* tetragonal Ga<sub>4</sub>GeSb<sub>2</sub>Se (I-42m, no. 121): r2SCAN meta-GGA band gap at 300 K in r2SCAN+rVV10 0.26 eV